DFT results

crystal  space group  method  result
trigonal Hf$_{2}$ZrCN$_{2}$  P3m1  HSE06  unit cell volume 72.09 Å³; number of formula units Z 1; volume per atom 12.01 Å³
rhombohedral Cd$_{3}$HgTe$_{4}$  R3m  r2SCAN  unit cell volume (hexagonal axes) 848.2 Å³; number of formula units Z 3